Calculated properties

Compound	Symmetry	Method	Result
Cs2Ag2TiS4	P4_2/mcm	r²SCAN+rVV10	conduction-band effective mass parallel to the ab plane 0.95 m_0; conduction-band effective mass along c 1.1 m_0
C14H20N2O10	P-1	r²SCAN+rVV10	electron effective mass along a direction 2° from [100] 3.0 m_0
C13H8ClNO4	Cc	r²SCAN+rVV10	electron m* at 4° relative to the a–b plane normal 3.0 m_0; electron effective mass along the b axis 19 m_0; electron effective mass along a direction 4° from [100] 33 m_0
C5H6BrNO4S	P21/c	r²SCAN+rVV10	conduction-band effective mass 25° off the bc-plane normal 6.7 m_0; effective electron mass at 4° to the [10−1] direction 10 m_0
calcium zinc oxysulfide	Pca2_1	DFT (r2SCAN)	electron effective mass along the b axis 0.29 m_0; conduction-band effective mass along c 0.41 m_0; m_e* along a 0.42 m_0
CsMgTiBr6	C2	r²SCAN+U+rVV10	conduction-band effective mass 4° off the bc-plane normal 4.7 m_0; electron effective mass along a direction 4° from [001] 41 m_0
MgCr2O6	C2/m	r²SCAN+U	electron effective mass along the b axis 2.5 m_0; m_e* along a 15 m_0
BaSr2(AsO4)2	R-3m	DFT (r2SCAN)	conduction-band effective mass parallel to the ab plane 0.45 m_0; conduction-band effective mass along c 0.41 m_0